Ba6Y2Co4O15 (barium yttrium cobalt oxide) [P2/c] was studied in r²SCAN+U and PBEsol+U, where its max. polar LO freq. equals 733 1/cm. Within DFT-r2SCAN, sodium hexanitroiridate(III) (Na3Ir(NO2)6) [R-3m] is found to have a max. polar LO freq. of 1536 1/cm. SrCeN2 [R-3m] was studied in DFT-r2SCAN, where its max. polar LO freq. equals 510 1/cm. Within r²SCAN and r²SCAN+rVV10, Ca2ZnSbAs [P21/m] is found to have a max. polar LO freq. of 290 1/cm. Within r²SCAN and PBEsol+U, Ag2NiGeS4 [P1] is found to have a max. polar LO freq. of 386 1/cm. LiCrW2O8 (lithium chromium tungsten oxide) [C2/c] was studied in r²SCAN+U and HSE06, where its max. polar LO freq. equals 938 1/cm. MgMn3CrO8 (magnesium manganese chromium oxide) [Cm] was studied in r²SCAN+U and HSE06, where its max. polar LO freq. equals 717 1/cm. Na2La2Ti3O10 [I4/mmm] was studied in DFT-r2SCAN, where its max. polar LO freq. equals 922 1/cm. FeAl2TeO8 [Cmmm] was studied in r²SCAN+U and HSE06, where its max. polar LO freq. equals 875 1/cm. Within DFT-r2SCAN, Cu2ZnSiSe4 [Pmn21] is found to have a max. polar LO freq. of 425 1/cm. Within r²SCAN and HSE06, Rb2CuV2O4(PO4)2 [P21/c] is found to have a max. polar LO freq. of 1143 1/cm. BaZn2Si2O7 [Cmcm] was studied in DFT-r2SCAN, where its max. polar LO freq. equals 1064 1/cm. Within r²SCAN and r²SCAN+rVV10, KCdAs (potassium cadmium arsenide) [P4/nmm] is found to have a max. polar LO freq. of 190 1/cm. LiZnN [F-43m] was studied in DFT-r2SCAN, where its max. polar LO freq. equals 614 1/cm. Within DFT-r2SCAN, PrBi2O4Br [P4/mmm] is found to have a max. polar LO freq. of 521 1/cm. K2P2O5F2 [C2/c] was studied in DFT-r2SCAN, where its max. polar LO freq. equals 1336 1/cm. Zn2VIO7 [Pc] was studied in DFT-r2SCAN, where its max. polar LO freq. equals 961 1/cm. MnZrO4 [P2/c] was studied in r²SCAN+U and HSE06, where its max. polar LO freq. equals 780 1/cm. dysprosium vanadate (DyVO4) [I41/amd] was studied in DFT-r2SCAN, where its max. polar LO freq. equals 970 1/cm. CuPdF4 (copper palladium fluoride) [P21/c] was studied in r²SCAN and HSE06, where its max. polar LO freq. equals 626 1/cm. Within r²SCAN and r²SCAN+rVV10, In2TeS4 [I4/m] is found to have a max. polar LO freq. of 323 1/cm. Within r²SCAN+U, layered LiCoO2 [R-3m] is found to have a max. polar LO freq. of 712 1/cm. Within r²SCAN+U and HSE06, ZnFeSi2O6 [C2/c] is found to have a max. polar LO freq. of 1132 1/cm. Within r²SCAN+U and HSE06, FeVMoO7 (iron vanadium molybdenum oxide) [P-1] is found to have a max. polar LO freq. of 1043 1/cm. GaOF [P41212] was studied in DFT-r2SCAN, where its max. polar LO freq. equals 818 1/cm. Within r²SCAN+rVV10 and HSE06, Ca3Cu2O4Br2 [I4/mmm] is found to have a max. polar LO freq. of 685 1/cm. HfNCl [R-3m] was studied in r²SCAN and r²SCAN+rVV10, where its max. polar LO freq. equals 706 1/cm. YScCF2 [P3m1] was studied in DFT-r2SCAN, where its max. polar LO freq. equals 628 1/cm. Within r²SCAN+U and HSE06, manganese tantalate (MnTa2O6) [P42/mnm] is found to have a max. polar LO freq. of 876 1/cm. Within r²SCAN and HSE06, lithium cuprate (Li2CuO2) [C2/m] is found to have a max. polar LO freq. of 719 1/cm. Within r²SCAN and r²SCAN+rVV10, Ba3AlAs3 [Cmce] is found to have a max. polar LO freq. of 344 1/cm. CoSeO3·H2O [P21/c] was studied in r²SCAN+U+rVV10 and HSE06, where its max. polar LO freq. equals 3612 1/cm.